DFT results

compound, space group, system, functional, remark, result
mazorite (barium orthophosphate), -, "O monovacancy (V_O), 18h site at (0.15, 0.85, 0.57), under the most favorable growth conditions for the defect", r2SCAN with HSE06 band edges, further charges may be stable, defect formation energy at the valence band maximum (q = +2) -4.97 eV; defect formation energy at the valence band maximum (q = +1) -1.67 eV; defect formation energy at the valence band maximum (q = 0) 1.00 eV
NbCo8, I4/mmm, -, r²SCAN, -, bulk resistivity times mean free path along the axis where the product is largest 13.1 ×10⁻¹⁶ Ω m²; spin polarization of the current -12 %
4H-SiC, P63mc, interstitial N next to interstitial N, HSE06, -, (0/2-) charge transition level above the VBM 2.78 eV; (0/2-) charge transition level below the CBM 0.36 eV
orthorhombic Ba1 O3 Pd1 Sr1, Imm2, -, r2SCAN shifted to the HSE06 gap, -, long-wavelength refractive index 2.19; high-frequency dielectric constant 4.80; optical constant n at 589 nm 2.31; optical anisotropy Δn in the long-wavelength limit 0.238; refractive-index anisotropy at 589 nm 0.343; direct optical absorption onset E_onset at 1 μm⁻¹ 2.67 eV
triclinic lithium ditungstate, P1̄, "O self-interstitial (Oᵢ), growth conditions giving the lowest defect formation energy", r2SCAN with HSE06 band edges, -, midgap formation energy 2.19 eV
AgCu2MgO2(SeO4)2, P1, -, r2SCAN shifted to the HSE06 gap, -, long-wavelength refractive index 2.15; high-frequency dielectric constant 4.63; optical constant n at 589 nm 2.22; optical anisotropy Δn in the long-wavelength limit 0.648; refractive-index anisotropy at 589 nm 0.601; direct optical absorption onset E_onset at 1 μm⁻¹ 1.79 eV
orthorhombic Ag1 Cs2 F4, Cmce, -, r²SCAN, -, effective mass of electrons along the crystallographic c axis 1.7 m₀; electron effective mass m_e* along the b direction 1.7 m₀
Sc4Al3Ge, Pmm2, -, r²SCAN, -, calculated band gap 0.00 eV
tetragonal Cu1 Mn1 Ti6, I4/mmm, -, r²SCAN, -, first-neighbor distance r(Ti–Cu) 2.60 angstrom; first-neighbor distance r(Ti–Mn) 2.60 angstrom; d_NN(Ti–Ti) 2.83 angstrom
triclinic C₁₂H₁₂BiCl₃N₂, P1̄, -, r2SCAN+rVV10, -, number of 6s electrons per bismuth atom in filled states 2.0; occupied Bi 6s band centre relative to the VBM -8.63 eV; number of 6p electrons per bismuth atom in filled states 1.5; occupied Bi 6p band centre relative to the VBM -3.07 eV; number of 3p electrons per chlorine atom in filled states 5.5; occupied Cl 3p band centre relative to the VBM -1.57 eV
monoclinic Ba3 Bi1 O6, P2₁/c, -, r²SCAN, -, modulus of rigidity (G) 27.0 GPa; tensile modulus 73.1 GPa; ν 0.35; crystal density 6.47 g/cc; bulk modulus −V(∂P/∂V) 81.5 GPa; universal anisotropic index 0.51
tetragonal As2 Cd1 Cu1 La2 O2, P4̄m2, -, r²SCAN, -, number of 4d electrons per cadmium atom in filled states 9.9; centre of gravity of the occupied Cd 4d states with respect to the Fermi energy -8.71 eV; number of 4s electrons per arsenic atom in filled states 1.7; centre of gravity of the occupied As 4s states with respect to the Fermi energy -10.53 eV; number of 4p electrons per arsenic atom in filled states 4.2; centre of gravity of the occupied As 4p states with respect to the Fermi energy -2.20 eV